Computed values

compound	symmetry	theory	states at the Fermi level [per eV per atom]
Sn₁₂Pt₄La	Im3̄	r2SCAN	0.51
Pd₂Co	Pnma	r2SCAN	0.60
CuY₃	Cmcm	r2SCAN	0.82
AlZn₂Sc	Cmcm	r2SCAN	0.40
Sc₈P₃Se₄	C2/m	r2SCAN	0.45
Al₈Cu₄YSi	I4/mmm	r2SCAN	0.22
LaCuAl3	I4mm	r2SCAN	0.27
V2Ni5Pt2	P-1	r2SCAN	0.89
CuLaSi₂	Cmcm	r2SCAN	0.26
SnAgP₂Se₆	C2	r2SCAN+rVV10	0.38
Rh₆ZrY₅	Immm	r2SCAN	0.53
V2CSe2	R-3m	r2SCAN+rVV10	0.21
Y₂Te	Pnma	r2SCAN+rVV10	0.66
SnIn₃Pt₄Y₂	P4̄m2	r2SCAN	0.33
Mo₂EuGe₂N	P4/mmm	r2SCAN	0.64
Ga₄Ag₄Mg	C2/m	r2SCAN	0.33